Simulation summary

Q: What does r²SCAN+rVV10 give for a self-trapped hole in WMoSe4 (space group P-6m2) (remark: no self-trapped carrier was found)?
A: The polaron self-trapping energy is 0.00 eV.

Task: estimate the r2SCAN result for a self-localized hole in RbZn2(BO3)Cl2 (space group R32).
Answer: polaron self-trapping energy 0.42 eV, trap level above the valence band edge 0.98 eV and lattice distortion energy 0.56 eV